Calculated properties

1. CdZn4Se5 (space group I-4m2): SevenNet-l3i5 (machine-learned potential) unit cell volume 496.4 Å³, number of formula units Z 2
2. orthorhombic O<sub>2</sub>Si (space group Ama2): MACE-MPA-0 (machine-learned potential) unit cell volume (24 atoms) 381.6 Å³
3. rhombohedral CdGa<sub>4</sub>Sb<sub>4</sub>Se (space group R3m): PET-MAD-S 1.6 (machine-learned potential) unit-cell volume (hexagonal axes) 867.8 Å³, number of atoms in the cell 30
4. Ca4NiCo3Si8O24 (space group P1): r2SCAN unit cell volume (40 atoms) 441.2 Å³